DFT results

crystal & space group & case & expt. & theory & remark & result \\
\hline
orthorhombic La₅RuSi₂ & Pbam, orthorhombic & - & - & DFT (r2SCAN) & - & g(E_F) 0.84 per eV per atom \\
trigonal AcScTeO₆ & P312, trigonal & (11-20) facet, 5.4 Å slab & - & HISS & - & surface ionization energy 8.21 eV \\
CaAl2Si2-type BaMg₂As₂ & - & interstitial As (Asᵢ) & - & r2SCAN+rVV10 with HSE06 band edges & further charges may be stable & number of unpaired spins in charge state +3 0.00; number of unpaired spins in charge state +2 1; number of unpaired spins in charge state +1 0.00; number of unpaired spins in charge state 0 1; number of unpaired spins in charge state -1 0.00 \\
orthorhombic ZrTaVMoS₈ & Pmm2, orthorhombic & - & - & TM & - & computed E_gap 0.00 eV \\
tetragonal Y₄PtIn₃ & P4/mmm, tetragonal & - & - & DFT (r2SCAN) & - & number of electrons in occupied 4d states per Y atom 2.1; centre of gravity of the occupied Y 4d states with respect to the Fermi energy -2.31 eV; number of electrons in occupied 5d states per Pt atom 9.0; centre of gravity of the occupied Pt 5d states with respect to the Fermi energy -3.55 eV; number of electrons in occupied 5s states per In atom 1.2; centre of gravity of the occupied In 5s states with respect to the Fermi energy -5.84 eV \\
monoclinic CuCdAlTe₃ & Cm, monoclinic & - & - & r2SCAN+rVV10 & - & shortest Cu–Te distance 2.55 Å; shortest Al–Te distance 2.59 Å; shortest Cd–Te distance 2.80 Å \\
orthorhombic lithium oxide & Pnma, orthorhombic & - & Li2O (cubic, Fm-3m): cohesive energy = 4.04 eV per atom (atomization enthalpy at 298 K, thermochemical cycle); Li2O (fluorite, Fm-3m): density = 2.01 g/cm³ (X-ray) & DFT (r2SCAN) & - & calculated density 2.19 g/cm³; E_hull (compound itself excluded from the hull) 89 meV per atom; atomization energy per atom 3.89 eV per atom \\
orthorhombic CsAuS & Cmcm, orthorhombic & - & - & r2SCAN+rVV10 & - & m_e* 0.55 m_e \\